DFT results

r2SCAN+rVV10 predicts that P-6m2 WN(10-10) on Cmcm Sr2Ta2O7(010) (remark: this method failed a lab check: work of separation) has an interfacial work of separation of 1.27 J m⁻². r2SCAN predicts that CaPt4Sn2 [#136] has a V_zz(Ca) of -0.47 ×10²¹ V/m², a η of the EFG at Ca of 0.84, a magnitude of the Ca quadrupole coupling constant of 0.460 MHz, a highest ν_NQR(Ca) of 0.091 MHz, a V_zz(Sn) of 14.9 ×10²¹ V/m² and a η of the EFG at Sn of 0.11. r2SCAN gives PbMg2O3 [#71] a formation enthalpy of -2.3 eV/atom. r2SCAN + spin-orbit coupling predicts that n-type conduction in K2PtBr4 [#123] has a maximum power factor per unit relaxation time (PF/τ) at 300 K of 6.8 ×10¹⁰ W/(m K² s), a maximum power factor per unit relaxation time (PF/τ) at 600 K of 19 ×10¹⁰ W/(m K² s) and a maximum power factor per unit relaxation time (PF/τ) at 900 K of 30 ×10¹⁰ W/(m K² s). HSE06 gives substitutional S on the N site paired with substitutional S on the N site (S_{N}–S_{N}) in cubic BN a (0/2+) charge transition level above the VBM of 5.14 eV and a (0/2+) charge transition level below the CBM of 0.65 eV. PET-MAD-S 1.6 (machine-learned potential) predicts that NaAuCdSiS2Se2 [P1] has a formation enthalpy of -0.7 eV/atom. HSE06 predicts that K2AcNpS4 [#10] has a calculated band-gap energy of 1.9 eV. r2SCAN with HSE06 band edges predicts that substitutional Cl on the O site (Cl_{O}) in orthorhombic-I ZrO2 (8c lattice site at (0.13, 0.71, 0.37) in reduced coordinates) (remark: further charges may be stable) has a number of unpaired electrons in the +1 charge state of 0.00 and a number of unpaired electrons in the 0 charge state of 1. r2SCAN+SOC predicts that a neutral P antisite on the Ga site (P_{Ga}) (site 1 of 4) in Ga6PAs5 [#146] (supercell size: 24 atoms, reference: pure elements) (remark: doubtful: it includes the strain energy of another functional's geometry) has a defect formation enthalpy ΔH_f of 2.8 eV. r2SCAN gives NiHf2S4 [Fd-3m] a V_zz(Ni) of 0.00 ×10²¹ V/m², a V_zz(Hf) of 3.21 ×10²¹ V/m², a η of the EFG at Hf of 0.00, a magnitude of the Hf quadrupole coupling constant of 261 MHz, a highest ν_NQR(Hf) of 56.0 MHz and a V_zz(S) of 2.19 ×10²¹ V/m². r2SCAN with HSE06 band edges predicts that substitutional F on the O site (F_{O}) in X2-Y2SiO5 (8f site at (0.09, 0.5, 0.14), most favorable growth conditions for the defect) has a formation energy in the +1 charge state with the Fermi level at the valence band maximum of -3.08 eV, a formation energy in the 0 charge state with the Fermi level at the valence band maximum of 2.54 eV and a formation energy in the -1 charge state with the Fermi level at the valence band maximum of 6.77 eV. r2SCAN gives Ti2NbSi [P4/mmm] a σ_abs/V for a small spherical nanoparticle in water at λ = 400–700 nm of 13 μm²/μm³ and a σ_abs/V for a small spherical nanoparticle in water at λ = 700–1350 nm of 4.1 μm²/μm³.